formula & symmetry & case & functional & remark & result \\
\hline
Ga2Al2GeO8 & C2/m & temperature: 300 & Boltzmann equation in the hybrid HSE06 & - & average lattice thermal conductivity at 300 K (HSE06) 21.9 W/mK; smallest eigenvalue of κ_lat (HSE06, phonon BTE, T = 300 K) 13.13 W/mK; lattice thermal conductivity anisotropy ratio κ_max/κ_min at 300 K (BTE, HSE06) 2.61; mean relative phonon linewidth at 300 K (BTE, HSE06) 1.00 %; coherence fraction κ_C/κ_L at 300 K (HSE06, BTE) 1.67 % \\
zircon-type SmVO₄ & - & electrons as charge carriers & DFT-HSE06 & - & Seebeck coefficient at 900 K and a carrier concentration of 1e+18 cm⁻³ -647 μV/K; Seebeck coefficient at 900 K and a carrier concentration of 1e+19 cm⁻³ -449 μV/K; Seebeck coefficient at 900 K and a carrier concentration of 1e+20 cm⁻³ -255 μV/K; Seebeck coefficient at 900 K and a carrier concentration of 1e+21 cm⁻³ -94 μV/K \\
4H-SiC & - & (B(C) + Be(Si)) complex & DFT-HSE06 & B_C–Be_Si(+3) can rearrange into a lower defect; B_C–Be_Si can rearrange into a lower defect & pair binding energy for p-type limit, E_F = E_v (isolated defects minus complex) 3.37 eV \\
Y₃HfIr₄ & P4/mmm, tetragonal & - & DFT-r2SCAN & - & plasma energy 3.86 eV; r.m.s. Fermi speed 5.36 ×10⁵ m/s; resistivity–mean free path product (ρλ) 20.7 ×10⁻¹⁶ Ω m²; lowest Drude plasma frequency 2.53 eV; maximum plasma frequency 5.64 eV; resistivity scaling figure of merit ρλ for the best axis 11.0 ×10⁻¹⁶ Ω m² \\
SnAs₂Te₄ & R3̄m, rhombohedral & - & r²SCAN+rVV10 & - & bulk modulus B 36 GPa \\
KAg₂AsO₄ & I4̄2m, tetragonal & - & DFT-r2SCAN & - & maximum electronic contribution to the Pockels coefficient 2.18 pm/V \\
KBaUBr₆ & P3̄1c, trigonal & - & r²SCAN+U & - & unsigned quadrupole coupling constant (QCC) of Ba 25.9 MHz; highest Ba NQR frequency 13.0 MHz; Br-site V_zz -7.24 ×10²¹ V/m²; quadrupole asymmetry parameter for bromine 0.78; unsigned quadrupole coupling constant (QCC) of Br 54.0 MHz; highest Br NQR frequency 29.6 MHz \\
PdInSn & Ima2, orthorhombic & - & DFT-HSE06 & - & calculated energy band gap 0.00 eV \\
BiSb₂Te₄ & R3̄m, rhombohedral & - & r²SCAN+D4 & - & interlayer slip barrier per unit area 4.87 meV Å⁻²; energy barrier for interlayer sliding at the more resistant gap if two exist 4.87 meV Å⁻² \\
TiGa₂(101) & I4₁/amd, tetragonal & outermost layer Ga, subsurface Ga, Ga and Ti & DFT-r2SCAN & - & workfunction 4.37 eV \\
HfCoP & Pnma, orthorhombic & electrons as charge carriers & HSE06 with spin–orbit coupling & - & maximum power factor per unit relaxation time (PF/τ) at 300 K 3.5 ×10¹⁰ W/(m K² s); maximum power factor per unit relaxation time (PF/τ) at 600 K 11 ×10¹⁰ W/(m K² s); maximum power factor per unit relaxation time (PF/τ) at 900 K 19 ×10¹⁰ W/(m K² s) \\
cubic SnF₃(100) covered by cubic Ir(100) & - & - & r²SCAN+rVV10 & - & shortest film–substrate distance 2.15 Å; interface dipole -1.34 eV \\